DFT results

At the r²SCAN+U level, trigonal Sn2VF6 [P-3m1] shows a Neel temperature of 3.8 K, a mean-field critical temperature of 5.2 K, a Curie–Weiss temperature of 0.30 K, a spin wave (SW) bandwidth WSW of 1.1 meV and a maximum spin-wave velocity of 0.29 km s⁻¹. At the r2SCAN meta-GGA level, monoclinic K2Cr2SnS6 [C2/m] shows a Neel temperature of 34 K, a mean-field critical temperature of 111 K, a Curie–Weiss temperature of 60 K, a spin wave (SW) bandwidth WSW of 42 meV and a maximum spin-wave velocity of 5.1 km s⁻¹. At the r2SCAN meta-GGA level, tetragonal Ba2LaCu3O6 [P4/mmm] shows a Neel temperature of 180 K, a mean-field critical temperature of 332 K, a Curie–Weiss temperature of -308 K, a spin wave (SW) bandwidth WSW of 400 meV and a maximum spin-wave velocity of 120 km s⁻¹. At the r2SCAN meta-GGA level, Sr7Mn4O12 [P21/c] shows a Neel temperature of 280 K, a mean-field critical temperature of 767 K, a Curie–Weiss temperature of -760 K, a spin wave (SW) bandwidth WSW of 98 meV, a maximum spin-wave velocity of 29 km s⁻¹ and a minimum spin-wave velocity of 9.0 km s⁻¹. According to r²SCAN+U, orthorhombic CuTa2O6 [Imm2] has a Neel temperature of 2.5 K, a mean-field critical temperature of 4.0 K, a Curie–Weiss temperature of -8.1 K, a spin wave (SW) bandwidth WSW of 2.5 meV and a maximum spin-wave velocity of 2.1 km s⁻¹. According to r2SCAN meta-GGA, monoclinic K5OsO6 [C2/m] has a Neel temperature of 34 K, a mean-field critical temperature of 48 K, a Curie–Weiss temperature of 8.0 K, a spin wave (SW) bandwidth WSW of 39 meV, a maximum spin-wave velocity of 12 km s⁻¹ and a minimum spin-wave velocity of 4.5 km s⁻¹. At the r2SCAN meta-GGA level, orthorhombic V11Al [Immm] (remark: With all its spins parallel, the crystal lies 20 meV per spin above this order in r2SCAN, which is far less than in the model. So its spins don't follow the model, and none of these values can be relied on) shows a Neel temperature of 354 K, a mean-field critical temperature of 552 K, a Curie–Weiss temperature of -428 K, a spin wave (SW) bandwidth WSW of 455 meV, a maximum spin-wave velocity of 87 km s⁻¹ and a minimum spin-wave velocity of 39 km s⁻¹.